[r2SCAN] P2O5 in Fdd2, #43: heat capacity at 50 K and constant volume = 16.8 J/(mol K), heat capacity at 100 K and constant volume = 42.0 J/(mol K), heat capacity at 200 K and constant volume = 78.4 J/(mol K), heat capacity at 298 K and constant volume = 103.6 J/(mol K), heat capacity at 600 K and constant volume = 144.2 J/(mol K), heat capacity at 1000 K and constant volume = 161.7 J/(mol K); vs experiment: heat capacity = 204.8 J/(mol K) for P4O10 (orthorhombic, 298 K)
[r2SCAN] Al2Ni8Sb in C2/m, #12: convex hull distance ΔE_hull = 82 meV per atom, cohesion energy = 4.54 eV per atom, N(EF) = 0.79 per eV per atom, bare linear specific-heat coefficient γb = 20.6 mJ/(mol K²), mass density = 8.34 g/cm3, SOC-corrected formation energy = -0.272 eV per atom